DFT results

formula & symmetry & method & width of hyperbolic range [eV] & mean interband ε2 from 800 to 2500 nm \\
\hline
YSc3Ni2 & Pmc21 & r²SCAN & 0.00 & 32 \\
Pt2RhY2Zn3Zr & Amm2, orthorhombic & r²SCAN & 0.00 & 45 \\
FeTa3Zr2 & P63/mmc, hexagonal & r²SCAN & 0.00 & 51 \\
Zr3Mn2Cu & P4/mmm & r²SCAN & 0.00 & 36 \\
TiTa2Ge2 & P4/mbm & r²SCAN & 0.00 & 43 \\
Ca2Ga4GePd3 & P-4m2, tetragonal & r²SCAN & 0.00 & 43 \\
In5Pb3 & P4/mmm, tetragonal & r²SCAN & 0.00 & 55 \\
AuCa2Pd3Sn4 & P-4m2, tetragonal & r²SCAN & 0.00 & 32 \\
Ga2In & I4/mmm, tetragonal & r²SCAN & 0.00 & 53 \\
AlAuLi & P63/mmc, hexagonal & r²SCAN & 0.00 & 43 \\
B6MoZr2 & P6/mmm, hexagonal & r²SCAN & 0.00 & 28 \\
BaNi2Rh & Pmmn & r²SCAN & 0.00 & 38 \\
Al4Pt2Rh & R-3m, rhombohedral & r²SCAN & 0.00 & 21 \\
Ag2Al9Sr3 & Immm, orthorhombic & r²SCAN & 0.00 & 40 \\
Ba3Al2Ge2 & Immm & r²SCAN & 0.26 & 9.3 \\
Ca2Ga3Pd4 & Cmce, orthorhombic & r²SCAN & 0.00 & 47 \\